Calculated properties

SrGaSiH [#156] | r2SCAN | principal component of the electric field gradient at the strontium site: 3.31 ×10²¹ V/m² | Sr quadrupolar asymmetry parameter ηQ: 0.00 | size of the Sr NMR quadrupolar coupling CQ: 24.4 MHz | highest Sr NQR frequency: 4.06 MHz | principal component of the electric field gradient at the gallium site: 6.42 ×10²¹ V/m² | Ga quadrupolar asymmetry parameter ηQ: 0.00
ordered Hg0.25Zn0.75Se0.5Te0.5 [#8] | PBEsol | lowest zone-centre optic mode frequency (negative when imaginary): 26.22 cm^-1
YRu2P2(101) surface [#139], P termination above Ru | r2SCAN | surface energy per unit area: 1.76 J m⁻²
CsBaBi2Nb3O12 [R32] | r2SCAN | net magnetic moment μ: 0.00 μ_B/atom
Nb4SiC2P [#187] | r2SCAN | formation energy: -0.75 eV per atom
CsK2InCl6 [#146], +2% biaxial (0001) strain at constant perpendicular cell length | LAK | calculated VBM–CBM gap: 4.48 eV
AsTe2 [#12] | r2SCAN+D4 | E_exf per unit area: 16.0 meV/Å²
ZrCu2Al5 [#139] | r2SCAN | nearest-neighbour Cu–Al distance: 2.49 Å | nearest-neighbour Zr–Al distance: 2.88 Å